Simulation summary

SeS₂ [#5] by r²SCAN and r²SCAN+rVV10 (remark: signs depend on the cell's orientation) -> electrons' part of the Pockels coefficient (r22) 12.3 pm/V, electrons' part of the Pockels coefficient (r12) -8.17 pm/V, electrons' part of the Pockels coefficient (r61) -6.80 pm/V, electrons' part of the Pockels coefficient (r43) 1.16 pm/V, electrons' part of the Pockels coefficient (r63) 0.42 pm/V, electrons' part of the Pockels coefficient (r32) 0.69 pm/V
MgCu₂SiTe₄ [#121] by r²SCAN and r²SCAN+rVV10 (remark: signs depend on the cell's orientation) -> electrons' part of the Pockels coefficient (r63) 5.54 pm/V, electrons' part of the Pockels coefficient (r41) 4.94 pm/V
BaLiB₃S₆ [#9] by r²SCAN (remark: signs depend on the cell's orientation) -> electrons' part of the Pockels coefficient (r62) -1.27 pm/V, electrons' part of the Pockels coefficient (r21) -1.21 pm/V, electrons' part of the Pockels coefficient (r11) 0.97 pm/V, electrons' part of the Pockels coefficient (r42) 0.60 pm/V, electrons' part of the Pockels coefficient (r33) -0.49 pm/V, electrons' part of the Pockels coefficient (r23) 0.32 pm/V
Sr2MgSnO5 [Cmc21] by r²SCAN (remark: signs depend on the cell's orientation) -> electrons' part of the Pockels coefficient (r33) 0.07 pm/V, electrons' part of the Pockels coefficient (r13) 0.27 pm/V, electrons' part of the Pockels coefficient (r42) -0.70 pm/V, electrons' part of the Pockels coefficient (r51) 0.30 pm/V, electrons' part of the Pockels coefficient (r23) -0.64 pm/V
Pb9TiO11 [P4] by r²SCAN and r²SCAN+rVV10 (remark: signs depend on the cell's orientation) -> electrons' part of the Pockels coefficient (r33) -0.37 pm/V, electrons' part of the Pockels coefficient (r51) -0.19 pm/V, electrons' part of the Pockels coefficient (r13) -0.16 pm/V, electrons' part of the Pockels coefficient (r41) 0.00 pm/V
SnMgY₂O₆ [#146] by r²SCAN (remark: signs depend on the cell's orientation) -> electrons' part of the Pockels coefficient (r13) 0.26 pm/V, electrons' part of the Pockels coefficient (r22) 0.02 pm/V, electrons' part of the Pockels coefficient (r11) -0.26 pm/V, electrons' part of the Pockels coefficient (r33) -0.22 pm/V, electrons' part of the Pockels coefficient (r51) 0.27 pm/V, electrons' part of the Pockels coefficient (r41) 0.00 pm/V
Ag₂Sr₂SeSF₂ [#99] by r²SCAN (remark: signs depend on the cell's orientation) -> electrons' part of the Pockels coefficient (r33) -0.15 pm/V, electrons' part of the Pockels coefficient (r13) -0.19 pm/V, electrons' part of the Pockels coefficient (r51) -0.24 pm/V
SnAg₃F₇ [#8] by r²SCAN (remark: signs depend on the cell's orientation) -> electrons' part of the Pockels coefficient (r11) 2.31 pm/V, electrons' part of the Pockels coefficient (r51) -1.58 pm/V, electrons' part of the Pockels coefficient (r23) -0.56 pm/V, electrons' part of the Pockels coefficient (r42) -0.56 pm/V, electrons' part of the Pockels coefficient (r21) 0.58 pm/V, electrons' part of the Pockels coefficient (r62) 0.58 pm/V
Ga₂Mg₂SrN₄ [#8] by r²SCAN (remark: signs depend on the cell's orientation) -> electrons' part of the Pockels coefficient (r11) -0.80 pm/V, electrons' part of the Pockels coefficient (r31) -1.05 pm/V, electrons' part of the Pockels coefficient (r53) -1.01 pm/V, electrons' part of the Pockels coefficient (r62) 0.79 pm/V, electrons' part of the Pockels coefficient (r33) 0.26 pm/V, electrons' part of the Pockels coefficient (r21) 0.80 pm/V
Al₂InSb₃ [#9] by r²SCAN and r²SCAN+rVV10 (remark: signs depend on the cell's orientation) -> electrons' part of the Pockels coefficient (r33) -3.99 pm/V, electrons' part of the Pockels coefficient (r21) -2.78 pm/V, electrons' part of the Pockels coefficient (r62) -2.79 pm/V, electrons' part of the Pockels coefficient (r11) 2.73 pm/V, electrons' part of the Pockels coefficient (r23) 1.95 pm/V, electrons' part of the Pockels coefficient (r42) 1.97 pm/V
BaCa2WN4 [Pmn21] by r²SCAN (remark: signs depend on the cell's orientation) -> electrons' part of the Pockels coefficient (r33) 1.56 pm/V, electrons' part of the Pockels coefficient (r51) -1.31 pm/V, electrons' part of the Pockels coefficient (r42) -1.16 pm/V, electrons' part of the Pockels coefficient (r13) -1.28 pm/V, electrons' part of the Pockels coefficient (r23) -1.18 pm/V
BaSi4O9 [P-6c2] by r²SCAN (remark: signs depend on the cell's orientation) -> electrons' part of the Pockels coefficient (r22) -0.17 pm/V
Ca₅B₃O₉F [#8] by r²SCAN (remark: signs depend on the cell's orientation) -> electrons' part of the Pockels coefficient (r13) 0.37 pm/V, electrons' part of the Pockels coefficient (r11) 0.18 pm/V, electrons' part of the Pockels coefficient (r33) 0.01 pm/V, electrons' part of the Pockels coefficient (r51) 0.38 pm/V, electrons' part of the Pockels coefficient (r31) 0.06 pm/V, electrons' part of the Pockels coefficient (r42) -0.31 pm/V
Ba₂S₃ [#109] by r²SCAN and r²SCAN+rVV10 (remark: signs depend on the cell's orientation) -> electrons' part of the Pockels coefficient (r33) -4.02 pm/V, electrons' part of the Pockels coefficient (r51) -0.37 pm/V, electrons' part of the Pockels coefficient (r13) -0.35 pm/V
Li₇SbO₆ [#146] by r²SCAN (remark: signs depend on the cell's orientation) -> electrons' part of the Pockels coefficient (r13) -0.06 pm/V, electrons' part of the Pockels coefficient (r33) -0.26 pm/V, electrons' part of the Pockels coefficient (r11) -0.06 pm/V, electrons' part of the Pockels coefficient (r41) 0.00 pm/V, electrons' part of the Pockels coefficient (r22) 0.17 pm/V, electrons' part of the Pockels coefficient (r51) -0.06 pm/V
ZnMgO₂ [#156] by r²SCAN (remark: signs depend on the cell's orientation) -> electrons' part of the Pockels coefficient (r33) -2.37 pm/V, electrons' part of the Pockels coefficient (r51) 0.85 pm/V, electrons' part of the Pockels coefficient (r13) 0.84 pm/V, electrons' part of the Pockels coefficient (r22) -0.55 pm/V
CuInAl4S8 [R3m] by r²SCAN (remark: signs depend on the cell's orientation) -> electrons' part of the Pockels coefficient (r22) 0.75 pm/V, electrons' part of the Pockels coefficient (r51) -0.51 pm/V, electrons' part of the Pockels coefficient (r33) 0.52 pm/V, electrons' part of the Pockels coefficient (r13) -0.52 pm/V
SnScF₇ [#4] by r²SCAN (remark: signs depend on the cell's orientation) -> electrons' part of the Pockels coefficient (r12) 0.05 pm/V, electrons' part of the Pockels coefficient (r22) 0.05 pm/V, electrons' part of the Pockels coefficient (r32) 0.03 pm/V, electrons' part of the Pockels coefficient (r61) 0.05 pm/V, electrons' part of the Pockels coefficient (r52) 0.03 pm/V, electrons' part of the Pockels coefficient (r43) 0.03 pm/V
AuBiSeS [#160] by r²SCAN and r²SCAN+rVV10 (remark: signs depend on the cell's orientation) -> electrons' part of the Pockels coefficient (r22) 0.60 pm/V, electrons' part of the Pockels coefficient (r13) 0.06 pm/V, electrons' part of the Pockels coefficient (r33) 0.04 pm/V, electrons' part of the Pockels coefficient (r51) 0.06 pm/V
Hf₂CaSrO₆ [#26] by r²SCAN (remark: signs depend on the cell's orientation) -> electrons' part of the Pockels coefficient (r51) 0.06 pm/V, electrons' part of the Pockels coefficient (r13) 0.06 pm/V, electrons' part of the Pockels coefficient (r42) 0.00 pm/V, electrons' part of the Pockels coefficient (r23) 0.00 pm/V, electrons' part of the Pockels coefficient (r33) 0.02 pm/V
InGaS3 [Cmc21] by r²SCAN and r²SCAN+rVV10 (remark: signs depend on the cell's orientation) -> electrons' part of the Pockels coefficient (r23) -0.99 pm/V, electrons' part of the Pockels coefficient (r33) 0.50 pm/V, electrons' part of the Pockels coefficient (r13) -0.49 pm/V, electrons' part of the Pockels coefficient (r42) -0.78 pm/V, electrons' part of the Pockels coefficient (r51) -0.48 pm/V
NaLi₃N₄H₈ [#82] by r²SCAN (remark: signs depend on the cell's orientation) -> electrons' part of the Pockels coefficient (r41) -0.11 pm/V, electrons' part of the Pockels coefficient (r51) -0.06 pm/V, electrons' part of the Pockels coefficient (r13) -0.06 pm/V, electrons' part of the Pockels coefficient (r63) -0.11 pm/V
BaGeB₂S₆ [#1] by r²SCAN (remark: signs depend on the cell's orientation) -> electrons' part of the Pockels coefficient (r22) -3.16 pm/V, electrons' part of the Pockels coefficient (r31) 1.85 pm/V, electrons' part of the Pockels coefficient (r53) 1.96 pm/V, electrons' part of the Pockels coefficient (r11) -1.74 pm/V, electrons' part of the Pockels coefficient (r12) 1.31 pm/V, electrons' part of the Pockels coefficient (r61) 1.33 pm/V
BaCO₃ [#160] by r²SCAN (remark: signs depend on the cell's orientation) -> electrons' part of the Pockels coefficient (r22) -1.56 pm/V, electrons' part of the Pockels coefficient (r33) 0.82 pm/V, electrons' part of the Pockels coefficient (r13) -0.22 pm/V, electrons' part of the Pockels coefficient (r51) -0.28 pm/V